Q: What does HSE06+D3(BJ) give for SnTeSe4 (C2/m)?
A: The conventional cell volume is 301.3 Å³, the number of atoms in the cell is 12 and the volume per atom is 25.11 Å³.

Task: estimate the r2SCAN+rVV10 result for Ga2Sr8O (C2/m).
Answer: unit-cell volume (22 atoms) 857.6 Å³

Task: estimate the LDA result for YIrC (P4/mmm).
Answer: cell volume 47.46 Å³, number of formula units Z 1 and volume per atom 15.82 Å³

Task: estimate the PBE0 result for Bi2MgSrCs2 (P-4m2).
Answer: unit-cell volume (Z = 1) 266.1 Å³